## Ru7B6P in P-6, no. 174
r2SCAN meta-GGA results
unit cell volume (Z = 1): 147.7 Å³
volume per atom: 10.55 Å³

## KGaS2 in I-42d, no. 122
r2SCAN meta-GGA results
unit cell volume: 402.9 Å³
number of formula units Z: 4

## Ti2CN in Cmmm, no. 65
GFN1-xTB (tight binding) results
unit cell volume (8 atoms): 76.16 Å³

## SrCa3Pt in Pm-3m, no. 221
BEEF-vdW results
unit cell volume: 192.7 Å³
number of atoms in the cell: 5

## USbAs in P4/nmm, no. 129
DFT (PBEsol) results
unit cell volume (6 atoms): 138.3 Å³

## Cs2ZnSnS4 in C2
r²SCAN+rVV10 results
unit cell volume (16 atoms): 505.6 Å³
volume per atom: 31.60 Å³

## Na4SrBi2 in I4_1/amd, no. 141
HSE06+D3 results
unit cell volume: 796.3 Å³
number of atoms in the cell: 28

## infinite-layer LaNiO2
MS2 results
unit cell volume (Z = 1): 51.76 Å³

## CoGa6Sn2 in P-62m, no. 189
r2SCAN meta-GGA results
unit cell volume (9 atoms): 169.4 Å³
volume per atom: 18.82 Å³

## Th2SbTe4 in P42/nmc
r²SCAN+rVV10 results
unit cell volume: 427.6 Å³
number of formula units Z: 2
volume per atom: 30.54 Å³

## UAs2 in Pnma, no. 62
SevenNet-0 (machine-learned potential) results
unit cell volume (12 atoms): 256.7 Å³
volume per atom: 21.39 Å³

## BaRa2Al3Si3H3 in R3
PET-MAD-S 1.6 (machine-learned potential) results
unit cell volume (hexagonal axes): 812.3 Å³
number of formula units Z: 3

## Ta4WMo3 in C2/m
EAM (force field) results
unit cell volume: 535.6 Å³
number of formula units Z: 4

## Y3Pt8Au in R3m, no. 160
r2SCAN meta-GGA results
unit cell volume (hexagonal axes, 36 atoms): 658.4 Å³

## HfRuGe in Ima2, no. 46
DFT (PBE) results
unit cell volume: 591.8 Å³
number of formula units Z: 12

## Y3Zn2Ag in P-3m1, no. 164
r2SCAN meta-GGA results
unit cell volume (Z = 1): 138.5 Å³

## TaPt2Ni in I4/mmm, no. 139
SevenNet-0 (machine-learned potential) results
unit cell volume (8 atoms): 118.8 Å³
volume per atom: 14.85 Å³

## Ga4PAs2Sb in Pmm2
PET-OMAD-S (machine-learned potential) results
unit cell volume: 186.3 Å³
number of formula units Z: 1
volume per atom: 23.29 Å³

## Cr2SnSe5 in Pnna
r²SCAN+rVV10 results
unit cell volume (Z = 4): 709.8 Å³

## Ta3Nb2Ni in Cmmm, no. 65
DFT (PBEsol) results
unit cell volume (12 atoms): 196.5 Å³

## monazite-(Nd) (NdPO4)
HSE06 hybrid DFT results
unit cell volume: 295.4 Å³
number of formula units Z: 4

## BaAu11In in C2/m
r2SCAN meta-GGA results
unit cell volume: 522.9 Å³
number of atoms in the cell: 26

## SrAu3Sn in P4/nmm
HSE06 hybrid DFT results
unit cell volume (10 atoms): 245.4 Å³

## HfPdPb in F-43m, no. 216
PET-OMat-S (machine-learned potential) results
unit cell volume: 269.3 Å³
number of formula units Z: 4

## YZrN2 in R-3m
MS0 results
unit cell volume (hexagonal axes, 12 atoms): 157.6 Å³

## Sc3P2 in Pnma
r2SCAN meta-GGA results
unit cell volume (20 atoms): 380.6 Å³

## LiAlTe2 in I-42d
HSEsol results
unit cell volume (Z = 4): 467.8 Å³

## Cu3SbTe4 in I-42m, no. 121
HSE06+D3 results
unit cell volume (16 atoms): 424.3 Å³

## Rb2CaCl2Br2 in I4/mmm, no. 139
r2SCAN meta-GGA results
unit cell volume: 494.1 Å³
number of atoms in the cell: 14
volume per atom: 35.29 Å³

## Ba2CN2H2 in P-3m1
HSE06 hybrid DFT results
unit cell volume (7 atoms): 143.4 Å³
volume per atom: 20.49 Å³

## Co5Cu3 in R-3m, no. 166
SevenNet-0 (machine-learned potential) results
unit cell volume (hexagonal axes): 273.4 Å³
number of formula units Z: 3

## Cr2PdNi3P3 in Amm2
r2SCAN meta-GGA results
unit cell volume (18 atoms): 216.7 Å³
volume per atom: 12.04 Å³